Computed values

With DFT-r2SCAN, we obtain for MoFeIr2 (space group I4/mmm) an energy above hull of 57 meV/atom, a cohesive energy of 6.37 eV/atom, a states at Fermi level of 0.60 per eV per atom, an unenhanced Sommerfeld coefficient of 5.64 mJ/(mol K²), a density of 15.87 g/cm³ and a formation energy with spin-orbit coupling of -0.234 eV/atom. Calculations on CaAgGa3 (space group Cmcm) with DFT-r2SCAN yield an energy above hull of 26 meV/atom, a cohesive energy of 3.07 eV/atom, a states at Fermi level of 0.32 per eV per atom, an unenhanced Sommerfeld coefficient of 3.75 mJ/(mol K²) and a density of 5.92 g/cm³. With DFT-r2SCAN, we obtain for CaMgAu2Ga (space group I-4m2) an energy above hull of 69 meV/atom, a cohesive energy of 3.34 eV/atom, a states at Fermi level of 0.47 per eV per atom, an unenhanced Sommerfeld coefficient of 5.60 mJ/(mol K²), a density of 8.32 g/cm³ and a formation energy with spin-orbit coupling of -0.659 eV/atom. With r²SCAN+rVV10, we obtain for Y4SbPTe2 (space group P2/m) an energy above hull of 29 meV/atom, a cohesive energy of 5.24 eV/atom, a states at Fermi level of 0.40 per eV per atom, an unenhanced Sommerfeld coefficient of 7.52 mJ/(mol K²), a density of 5.75 g/cm³ and a formation energy with spin-orbit coupling of -1.649 eV/atom. Calculations on Ti4Co2Ni3 (space group C2/m) with DFT-r2SCAN yield an energy above hull of 120 meV/atom, a cohesive energy of 4.98 eV/atom, a states at Fermi level of 0.66 per eV per atom, an unenhanced Sommerfeld coefficient of 13.95 mJ/(mol K²) and a density of 6.91 g/cm³. With DFT-r2SCAN, we obtain for Y4TlIn3 (space group P4/mmm) an energy above hull of 25 meV/atom, a cohesive energy of 3.79 eV/atom, a states at Fermi level of 0.54 per eV per atom, an unenhanced Sommerfeld coefficient of 10.16 mJ/(mol K²), a density of 7.05 g/cm³ and a formation energy with spin-orbit coupling of -0.583 eV/atom. Calculations on ZrNi5Al4 (space group P4/mmm) with DFT-r2SCAN yield an energy above hull of 59 meV/atom, a cohesive energy of 4.93 eV/atom, a states at Fermi level of 0.57 per eV per atom, an unenhanced Sommerfeld coefficient of 13.5 mJ/(mol K²) and a density of 6.51 g/cm³. Calculations on Ba2Sr3Pd2 (space group C2/m) with DFT-r2SCAN yield an energy above hull of 33 meV/atom, a cohesive energy of 2.90 eV/atom, a states at Fermi level of 0.56 per eV per atom, an unenhanced Sommerfeld coefficient of 9.17 mJ/(mol K²) and a density of 4.39 g/cm³.